Calculated properties

Formula, Space group, Case, Functional, Remark, Computed E_gap [eV], experiment
RuAsTe, P21, -, HSE06 hybrid DFT, -, 1.5, -
monoclinic dithallium tritelluride, Cc, on the r2SCAN+rVV10 structure, DD-r²SCANH, "without spin–orbit coupling, which may invert its bands", 0.7, Tl2Te3 (C2/c): band gap = 0.7 eV
orthorhombic PuZnO₄, Pnc2, -, HSE06 hybrid DFT, -, 2.3, -
tetragonal V₅CdK₄O₁₅Cl, P4, -, r2SCAN meta-GGA, -, 2.4, -
orthorhombic Zn₂O₃H₃Cl, Pnma, -, r2SCAN meta-GGA, -, 3.4, -
tetragonal NiRu₂Hf₃, P4/mmm, -, r2SCAN meta-GGA, -, 0.0, -
trigonal ZnN₂F₂, P-3m1, -, r²SCAN+rVV10, -, 5.5, -
trigonal Ta₂Li₂SeS₃, P3m1, -, r2SCAN meta-GGA, -, 0.8, -